Calculated properties

r2SCAN run on intermetallic La12MgIn3 (space group No. 123), (114) facet, outermost layer La12MgIn3, subsurface La12MgIn3 finished: perpendicular relaxation of the outermost indium atoms away from the slab's central plane = -0.23 Å, perpendicular relaxation of the outermost magnesium atoms away from the slab's central plane = -0.07 Å
r2SCAN run on cubic GeSe, (311) facet, outermost layer half a plane of Ge, subsurface Se finished: perpendicular relaxation of the outermost germanium atoms away from the slab's central plane = -0.29 Å
r2SCAN run on intermetallic TbNiGa (space group No. 62), (001) facet, outermost layer Tb, subsurface Ni finished: perpendicular relaxation of the outermost terbium atoms away from the slab's central plane = -0.15 Å
r2SCAN+U run on NiMnF6 (nickel manganese fluoride) (space group No. 148), (0001) facet, outermost layer half a plane of Ni, subsurface 3 F finished: perpendicular relaxation of the outermost nickel atoms away from the slab's central plane = -2.12 Å
r2SCAN+rVV10 run on SrBi2Ta2O9 (strontium bismuth tantalum oxide) (space group No. 36), (100) facet, outermost layer O, subsurface Bi finished: perpendicular relaxation of the outermost oxygen atoms away from the slab's central plane = -0.20 Å
r2SCAN+rVV10 run on InGeTe2 (space group No. 166), (10-11) facet, outermost layer half a plane of Ge, subsurface Te finished: perpendicular relaxation of the outermost germanium atoms away from the slab's central plane = -0.19 Å
r2SCAN run on Li2CuAs (lithium copper arsenide) (space group No. 194), (10-11) facet, outermost layer Li, subsurface LiCu finished: perpendicular relaxation of the outermost lithium atoms away from the slab's central plane = -0.15 Å
r2SCAN run on Cr5B3 (space group I4/mcm), (001) surface, ending in half a plane of B over 2 Cr finished: perpendicular relaxation of the outermost boron atoms away from the slab's central plane = -0.34 Å